Within r²SCAN+rVV10, tetragonal Zn3K4F10 (space group I4/mmm, tetragonal) is found to have a unit-cell volume of 470.9 Å³ and a number of formula units Z of 2.
monoclinic Hf2In2O7 (space group C2/m, monoclinic) was studied in HSE06, where its volume of the unit cell equals 330.5 Å³ and its number of atoms in the cell equals 22.
Within PBEsol, HgCdTe2 (space group Pmc21) is found to have a volume of the conventional unit cell of 275.0 Å³ and a number of formula units Z of 2.
rhombohedral InP (space group R-3m, rhombohedral) was studied in GFN1-xTB (tight binding), where its unit-cell volume (hexagonal axes, 12 atoms) equals 332.3 Å³.
Within EAM (force field), cubic WFe3 (space group Fm-3m, cubic) is found to have a conventional cell volume (Z = 4) of 196.2 Å³.
In4PAsSb2 (space group P1) was studied in PET-OMat-S (machine-learned potential), where its cell volume V equals 513.7 Å³ and its number of formula units Z equals 2.
monoclinic Zn2HgO3 (space group Cm, monoclinic) was studied in SevenNet-l3i5 (machine-learned potential), where its cell volume V equals 340.3 Å³ and its number of formula units Z equals 4.
AuSn4InSb4 (space group P2) was studied in PET-OMat-S (machine-learned potential), where its unit-cell volume (10 atoms) equals 280.0 Å³.